Calculated properties

crystal & space group & case & theory & remark & result \\
\hline
YPt2Zn3 & P6/mmm & - & DFT (r2SCAN) & - & principal component of the electric field gradient at the yttrium site 16.1 ×10²¹ V/m²; asymmetry parameter η of the Y EFG tensor 0.00; principal component of the electric field gradient at the zinc site 8.24 ×10²¹ V/m²; asymmetry parameter η of the Zn EFG tensor 0.62; unsigned quadrupole coupling constant (QCC) of Zn 24.3 MHz; frequency of the uppermost Zn NQR line 6.85 MHz \\
HfNbSn & I4/mmm & - & DFT (r2SCAN) & - & unscreened intraband plasma energy 3.76 eV; minimum unscreened plasma energy over polarizations 3.59 eV; lowest plasmon excitation energy 18.03 eV; solar absorptance at zero transmittance 44 %; visible light transmission (VLT) through a 10 nm film 22 %; width of the hyperbolic region 0.00 eV \\
rhombohedral Sr$_2$La$_3$CuFe$_4$O$_{15}$ & R$\bar{3}$m & - & hybrid DFT (HSE06) & - & theoretical bandgap 0.00 eV \\
tetragonal Sc$_3$NiZn$_2$ & P4/mmm & - & DFT (r2SCAN) & - & density of states at the Fermi energy 0.67 per eV per atom \\
β-Si3N4 & P63/m & C on Si's site next to interstitial H & hybrid DFT (HSE06) & - & E$_b$ (p-type limit, E$_F$ = E$_v$, energy cost of separating the pair) 0.55 eV; E$_b$ (E$_F$ = E$_v$ + E$_g$/2, energy cost of separating the pair) 1.00 eV; E$_b$ (neutral pair from neutral constituents, energy cost of separating the pair) 1.99 eV \\
monoclinic GeAs$_2$Se$_5$ & P2 & - & r2SCAN+rVV10 & - & calculated density 4.54 g/cm³; decomposition energy ΔE$_d$ (compound minus competing phases) 57 meV atom⁻¹; cohesive energy per atom 3.10 eV/atom \\
amorphous Si$_{0.87}$K$_{0.13}$O$_{1.8}$ & - & - & r2SCAN+rVV10 & a learned potential made the glass & harmonic c$_V$ at 500 K 0.948 J/(g K); harmonic c$_V$ at 600 K 1.01 J/(g K) \\
RbVO(PO4) & P212121 & at 300 K & r2SCAN+U & - & frequency at 50% cumulative lattice thermal conductivity for 100 nm grains 43 cm^-1; frequency at 90% cumulative lattice thermal conductivity for 100 nm grains 327 cm^-1 \\
PdSnTe & Pca21 & - & DFT (r2SCAN) & - & principal component of the electric field gradient at the palladium site 1.54 ×10²¹ V/m²; asymmetry parameter η of the Pd EFG tensor 0.67; unsigned quadrupole coupling constant (QCC) of Pd 24.6 MHz; frequency of the uppermost Pd NQR line 6.87 MHz; principal component of the electric field gradient at the tin site 14.1 ×10²¹ V/m²; asymmetry parameter η of the Sn EFG tensor 0.41 \\
tetragonal MgF$_2$(100) grown on cubic PbSe(100) & - & - & r2SCAN+rVV10 with HSE06 band edges & - & valence-band offset (MgF$_2$ minus PbSe) -6.95 eV \\
SrFeOS & P21/m & - & r2SCAN shifted to the HSE06 gap & - & RI at 589 nm (along b) 2.21; n(589 nm) at 17° from the a axis 2.22; n(589 nm) at 10° from c 2.28 \\
orthorhombic YZn$_3$ & Cmcm & - & DFT (r2SCAN) & - & mean atoms-in-molecules (AIM) charge on Y 1.60 e; mean atoms-in-molecules (AIM) charge on Zn -0.53 e \\
orthorhombic Zr$_2$Ag$_3$Au$_2$ & Cmmm & - & DFT (r2SCAN) & - & principal component of the electric field gradient at the zirconium site 4.45 ×10²¹ V/m²; asymmetry parameter η of the Zr EFG tensor 0.84; unsigned quadrupole coupling constant (QCC) of Zr 18.9 MHz; frequency of the uppermost Zr NQR line 5.14 MHz \\
hexagonal TaSi$_2$(0001) deposited on rhombohedral MgPSe$_3$(0001) & - & - & r2SCAN+rVV10 & - & smallest cross-interface atomic separation 2.43 Å; interfacial dipole -0.18 eV \\
scheelite-type HfSiO$_4$ & I4$_1$/a & holes & r2SCAN with spin–orbit coupling & - & maximum PF/τ at 300 K 22 ×10¹⁰ W/(m K² s); maximum PF/τ at 600 K 43 ×10¹⁰ W/(m K² s); maximum PF/τ at 900 K 49 ×10¹⁰ W/(m K² s) \\
triclinic Ag$_2$CdZn$_3$Ga$_2$S$_8$ & P1 & - & DFT (r2SCAN) & - & frequency of the strongest IR mode 286 cm^-1; IR intensity of the most intense mode 479 km/mol; ΣI_IR 4285 km/mol; max. polar LO freq. 381 cm^-1 \\
interface between K(110) and ZrO$_2$(210) (polar orthorhombic hafnia structure) & - & - & r2SCAN+rVV10 & this method failed a lab check: a work of adhesion's change between two substrates & ideal work of separation 0.76 J m⁻²; metal–substrate work of adhesion W$_a$ (not exceeding 2σ_metal) 0.26 J m⁻²; wetting angle 0 deg \\
monoclinic Cu$_2$CdGeTe$_3$S & Cm & nitrogen-on-sulfur substitution, optimal growth conditions for forming the defect & r2SCAN+rVV10 with HSE06 band edges & - & E$_{form}$ (E$_F$ at midgap) 2.33 eV \\
monoclinic Sr$_3$ScHf$_2$As$_6$ & C2/m & - & r2SCAN+rVV10 & - & mean atoms-in-molecules (AIM) charge on Sr 1.39 e; mean atoms-in-molecules (AIM) charge on Sc 1.69 e; mean atoms-in-molecules (AIM) charge on Hf 1.88 e; mean atoms-in-molecules (AIM) charge on As -1.60 e \\
ThCo2P2 & P4/nmm & - & DFT (r2SCAN) & - & Th 6d PDOS per atom integrated over occupied states 3.0; Th 5f PDOS per atom integrated over occupied states 0.7; occupied Th 5f band centre relative to E$_F$ -2.06 eV; Co 3d PDOS per atom integrated over occupied states 7.9; occupied Co 3d band centre relative to E$_F$ -2.04 eV; P 3p PDOS per atom integrated over occupied states 3.5 \\
orthorhombic Li$_2$SiS$_3$ & Cmc2$_1$ & - & DFT (PBEsol) & - & lowest zone-centre optic mode frequency (negative when imaginary) 85.44 cm^-1; average high-frequency dielectric constant 4.481; zero-frequency electronic refractive index (directional average) 2.117 \\
trigonal Li$_2$Pt(IO$_3$)$_6$ & P3 & nitrogen-on-oxygen substitution, 3d site at (0.53, 0.39, 0.32) & r2SCAN with HSE06 band edges & - & E$_{ZPL}$ (hole capture, initial charge -1) 2.23 eV; d$_{FC}$ (hole capture, initial charge state -1) 0.77 eV; avg. phonon energy (h⁺ capture at q = -1) 58 meV; lower-bound estimate of the Huang–Rhys parameter S for hole trapping in charge state -1 13.3; ΔE$_b$ (classical, nonradiative hole capture, q = -1) 0.68 eV; luminescence band maximum for radiative capture of a hole by the defect with charge -1 1.45 eV \\
tetragonal BaLa$_2$PtO$_5$ & P4/mbm & platinum-on-lanthanum antisite defect & hybrid DFT (HSE06) & - & E(+1/0) - E$_{VBM}$ 0.64 eV; E$_{CBM}$ - E(+1/0) 3.03 eV; E(0/-1) - E$_{VBM}$ 0.75 eV; E$_{CBM}$ - E(0/-1) 2.92 eV; E(-1/-2) - E$_{VBM}$ 1.87 eV; E$_{CBM}$ - E(-1/-2) 1.80 eV \\
monoclinic Pt$_8$Zn$_2$Al & C2/m & - & DFT (r2SCAN) & - & volume per atom 14.8 Å³ per atom \\
trigonal Sc$_3$RuPt$_2$ & P$\bar{3}$m1 & - & DFT (r2SCAN) & - & volume per atom 17.1 Å³ per atom \\
YCo2SiSb & I4mm & - & DFT (r2SCAN) & without LO-TO splitting & highest phonon wavenumber at q = 0 (without LO–TO splitting) 386 cm^-1 \\
Pt2Sn3 & P63/mmc & - & MS-PBEl & doubtful: it includes the strain energy of another functional's geometry & enthalpy of formation -0.57 eV/atom \\
trigonal BaHgPaBr$_6$ & P$\bar{3}$1c & - & r2SCAN+rVV10 & - & convex hull distance ΔE$_{hull}$ 122 meV atom⁻¹; cohesive energy per atom 3.75 eV/atom; calculated density 4.61 g/cm³; formation energy with SOC -1.654 eV/atom \\
cubic Li$_3$VTe$_4$ & P$\bar{4}$3m & - & DFT (r2SCAN) & - & effective mass of electrons 1.92 m₀ \\
cubic Ag$_7$PS$_6$ & P2$_1$3 & sulfur vacancy, site at 0.97 0.97 0.97, multiplicity 4, Wyckoff letter a & hybrid DFT (HSE06) & - & E(+2/0) - E$_{VBM}$ 0.80 eV; E$_{CBM}$ - E(+2/0) 1.16 eV \\
triclinic BaCoP$_2$O$_7$ & P$\bar{1}$ & (010) face, outermost layer CoO$_2$, subsurface O & r2SCAN+U & - & surface energy per unit area 0.40 J m⁻² \\
monoclinic KPO$_3$NH$_3$ & P2$_1$/c & electrons & HSE06 with spin–orbit coupling & - & thermopower at 300 K for a doping level of 1e+18 cm⁻³ -418 μV K⁻¹; thermopower at 300 K for a doping level of 1e+19 cm⁻³ -226 μV K⁻¹; thermopower at 300 K for a doping level of 1e+20 cm⁻³ -75 μV K⁻¹ \\